TaIrTe4 [Pmn21] by PBE+D3(BJ) -> unit cell volume 606.0 Å³, number of formula units Z 4, volume per atom 25.25 Å³
tetragonal AuTh4As3 [I4/mmm] by r²SCAN+rVV10 -> unit cell volume (Z = 2) 436.2 Å³
Al4NAs3 [Pmm2] by PBEsol -> unit cell volume 151.7 Å³, number of atoms in the cell 8
HfTi2O [Cmmm] by PBEsol -> unit cell volume 113.3 Å³, number of atoms in the cell 8, volume per atom 14.17 Å³
orthorhombic Al4BaO7 [Pnma] by r²SCAN -> unit cell volume 654.2 Å³, number of atoms in the cell 48
cubic NiPdTiSi [F-43m] by PBEsol -> unit cell volume (Z = 4) 210.0 Å³
rhombohedral TiIn2RbCl6 [R3] by PBEsol -> unit cell volume (hexagonal axes) 913.4 Å³, number of formula units Z 3
tetragonal Mo9Hf5N5 [P4/mmm] by r²SCAN -> unit cell volume (Z = 1) 258.0 Å³, volume per atom 13.58 Å³